[PBE] B4CN4 [Amm2]: unit cell volume (36 atoms) = 457.2 Å³
[r2SCAN+rVV10] ordered Ge0.5Si0.5 [P-6m2]: unit cell volume = 169.9 Å³, number of atoms in the cell = 8
[rVV10] β-Cu2HgI4 [I-42m]: unit cell volume (14 atoms) = 470.4 Å³, volume per atom = 33.60 Å³
[r2SCAN] CeRuPN [P4/nmm]: volume of the unit cell (8 atoms) = 131.0 Å³, volume per atom = 16.37 Å³
[SevenNet-l3i5 (machine-learned potential)] ZnIrF6 [R-3]: cell volume (hexagonal axes, Z = 3) = 333.9 Å³
[PET-OMat-S (machine-learned potential)] CdHgS2 [P-4m2]: cell volume V (4 atoms) = 106.2 Å³
[PBE] Ti2FeRh5B2 [P4/mbm]: unit-cell volume (20 atoms) = 254.4 Å³
[PET-OMat-S (machine-learned potential)] Nb3Zn [Pm-3m]: volume of the unit cell = 69.32 Å³, number of atoms in the cell = 4, volume per atom = 17.33 Å³